Calculated properties

r2SCAN+D3(BJ) run on RuNO2F6 in Cmmm, at 6 GPa (remark: doubtful) finished: unit cell dimension b = 6.197 Å, min. N–1NN distance = 1.113 Å, maximum first-shell bond length around nitrogen = 1.113 Å, ΔV/V0 = -15.00 %